First-principles data

- tetragonal RhLaGe3 in I4mm: r²SCAN (ρλ)_max (worst transport axis) 21.5 ×10⁻¹⁶ Ω m²
- hexagonal InNiZr in P-62m: r²SCAN (ρλ)_max (worst transport axis) 365 ×10⁻¹⁶ Ω m²
- SrMgIn2Ga2 in P-3m1: r²SCAN (ρλ)_max (worst transport axis) 18.5 ×10⁻¹⁶ Ω m²
- LaScGa4 in P6/mmm: r²SCAN (ρλ)_max (worst transport axis) 15.1 ×10⁻¹⁶ Ω m²
- orthorhombic Pt3Ni in Pmmm: r²SCAN (ρλ)_max (worst transport axis) 7.51 ×10⁻¹⁶ Ω m², spin polarisation of the current 3 %
- monoclinic ZnMg11Ca in C2/m: r²SCAN (ρλ)_max (worst transport axis) 18.0 ×10⁻¹⁶ Ω m²
- tetragonal Bi4Y5Te in I4/m: r2SCAN+rVV10 (ρλ)_max (worst transport axis) 37.4 ×10⁻¹⁶ Ω m²
- hexagonal PtNi3 in P63/mmc: r²SCAN (ρλ)_max (worst transport axis) 8.72 ×10⁻¹⁶ Ω m², spin polarisation of the current 52 %
- Bi2Ta3S6 in P63/mcm: r²SCAN (ρλ)_max (worst transport axis) 56.7 ×10⁻¹⁶ Ω m²
- CaScCu2Ga2 in P-3m1: r²SCAN (ρλ)_max (worst transport axis) 20.7 ×10⁻¹⁶ Ω m²
- monoclinic YCaBa2Te4 in P2/m: r2SCAN+rVV10 (ρλ)_max (worst transport axis) 40.9 ×10⁻¹⁶ Ω m²
- orthorhombic IrNi14Mn in Amm2: r²SCAN (ρλ)_max (worst transport axis) 12.0 ×10⁻¹⁶ Ω m², spin polarisation of the current 43 %